First-principles data

crystal  symmetry  method  enthalpy of formation [eV per atom]
tetragonal Rb2PBr5  I4mm, tetragonal  r²SCAN+rVV10  -1.17